[r2SCAN+rVV10] rubidium thallium iridium chloride (RbTlIrCl6) in P312, no. 149: hole mass (in the ab plane) = 38 m_e
[r2SCAN+rVV10] C11H13NO in P2_1, no. 4: hole mass (along b) = 3.8 m_e, hole mass (at 5° from a) = 15 m_e
[r2SCAN+rVV10] C12H13BF2O4 in P-1, no. 2: hole mass (at 6° from [1−10]) = 9.6 m_e
[r2SCAN+rVV10] C8H18MnN16O6 in P-1, no. 2: hole mass (at 5° from b) = 45 m_e
[r2SCAN] Cs3YF6 in I4/mmm: hole mass (in the ab plane) = 1.6 m_e
[r2SCAN+rVV10] palladium gold fluoride (Pd2AuF6) in C2/m, no. 12: hole mass (at 2° from the normal to the ab plane) = 1.5 m_e, hole mass (along b) = 2.4 m_e, hole mass (at 2° from a) = 7.2 m_e
[r2SCAN] Sr2InRuO6 in C2/m: hole mass (at 20° from [101]) = 2.0 m_e, hole mass (along b) = 2.9 m_e, hole mass (at 14° from [10−1]) = 3.5 m_e
[r2SCAN+rVV10] CsAuAl2Br8 in R-3: hole mass (in the ab plane) = 3.4 m_e, hole mass (along c) = 18 m_e
[r2SCAN+rVV10] C4H14MgN2O10P2 in P2_1, no. 4: hole mass (along b) = 18 m_e, hole mass (at 2° from c) = 28 m_e
[r2SCAN] strontium hafnium oxide (Sr2HfO4) in P4_2/ncm, no. 138: hole mass (in the ab plane) = 5.0 m_e, hole mass (along c) = 6.8 m_e
[r2SCAN] BaMgH4 in Cmcm: hole mass (along c) = 0.53 m_e, hole mass (along b) = 0.58 m_e, hole mass (along a) = 0.76 m_e
[r2SCAN] Na2Al2SeS3 in C2: hole mass (at 16° from the normal to the ab plane) = 1.5 m_e, hole mass (at 16° from a) = 2.3 m_e, hole mass (along b) = 3.0 m_e
[r2SCAN] Pb13O10Br6 in C2/c: hole mass (along b) = 2.0 m_e, hole mass (at 6° from a) = 5.5 m_e, hole mass (at 6° from the normal to the ab plane) = 14 m_e
[r2SCAN] Nb2SbO7F in Cmmm, no. 65: hole mass (along c) = 1.2 m_e, hole mass (along a) = 3.6 m_e, hole mass (along b) = 7.8 m_e
[r2SCAN+rVV10] InAsSe3 in C2/m: hole mass (along b) = 0.23 m_e, hole mass (at 11° from a) = 45 m_e
[r2SCAN] Ba2HgZnO2Se2 in P3m1: hole mass (in the ab plane) = 0.68 m_e, hole mass (along c) = 47 m_e
[r2SCAN] Ti2VSe4 in C2/m: hole mass (at 22° from [101]) = 1.0 m_e, hole mass (along b) = 1.4 m_e, hole mass (at 21° from [10−1]) = 3.5 m_e
[r2SCAN] CsK3As2O5 in Cm: hole mass (at 14° from a) = 1.9 m_e, hole mass (at 14° from the normal to the ab plane) = 4.1 m_e, hole mass (along b) = 11 m_e
[r2SCAN] SrNbSi2O7 in C2, no. 5: hole mass (at 25° from [101]) = 9.8 m_e, hole mass (along b) = 35 m_e
[r2SCAN] barium silver titanium sulfide (BaAg2TiS4) in I222, no. 23: hole mass (along c) = 0.25 m_e, hole mass (along a) = 0.50 m_e, hole mass (along b) = 0.57 m_e
[r2SCAN+rVV10] C11H11ClN2O4 in P21: hole mass (along b) = 1.5 m_e
[r2SCAN] strontium iridium fluoride (SrIrF6) in P-1, no. 2: hole mass (at 10° from the normal to the bc plane) = 13 m_e, hole mass (at 19° from the normal to the ab plane) = 37 m_e, hole mass (at 17° from b) = 48 m_e
[r2SCAN] Hf2(CN2)N2 in P-3m1, no. 164: hole mass (in the ab plane) = 3.2 m_e, hole mass (along c) = 0.66 m_e
[r2SCAN+rVV10] C6H12CuN4OS2 in Cc: hole mass (at 4° from c) = 18 m_e, hole mass (at 4° from the normal to the bc plane) = 28 m_e, hole mass (along b) = 36 m_e
[r2SCAN+rVV10] SnGeS2 in Pmn2_1, no. 31: hole mass (along c) = 0.30 m_e, hole mass (along a) = 0.36 m_e, hole mass (along b) = 2.5 m_e
[r2SCAN] HfTeO5 in C2/c, no. 15: hole mass (along b) = 1.6 m_e, hole mass (normal to the bc plane) = 1.7 m_e, hole mass (along c) = 4.9 m_e
[r2SCAN+rVV10] calcium gold tin selenide (CaAu2SnSe4) in I222, no. 23: hole mass (along b) = 0.48 m_e, hole mass (along c) = 0.66 m_e, hole mass (along a) = 2.7 m_e
[r2SCAN] LaGdO2Cl2 in P4mm, no. 99: hole mass (in the ab plane) = 1.9 m_e, hole mass (along c) = 4.4 m_e
[r2SCAN] AgAsO4 in C2/c, no. 15: hole mass (at 7° from [10−1]) = 1.9 m_e, hole mass (along b) = 6.3 m_e, hole mass (at 10° from [101]) = 12 m_e
[r2SCAN+U] AcNiPuO6 in P312: hole mass (in the ab plane) = 3.6 m_e, hole mass (along c) = 15 m_e
[r2SCAN] Li4PbGeO6 in C2: hole mass (at 8° from c) = 1.7 m_e, hole mass (along b) = 1.9 m_e, hole mass (at 8° from the normal to the bc plane) = 3.8 m_e
[r2SCAN] AlSbO4 in I41md: hole mass (in the ab plane) = 1.3 m_e, hole mass (along c) = 1.9 m_e